DFT results

1. Mg$_{2}$AgGaSe$_{4}$ [I$\bar{4}$2m, No. 121]: SOGGA unit-cell volume (Z = 2) 399.5 Å³
2. Pd2NiGe4 [R-3m]: MACE-MPA-0 (machine-learned potential) volume of the conventional unit cell (hexagonal axes, 21 atoms) 351.0 Å³
3. zirconium monohydride (ZrH) [Pm$\bar{3}$, No. 200]: DFT-PBEsol cell volume 192.6 Å³, number of formula units Z 8
4. Zn$_{2}$SnGeO$_{6}$ [R3, No. 146]: SevenNet-0 (machine-learned potential) cell volume (hexagonal axes) 324.8 Å³, number of formula units Z 3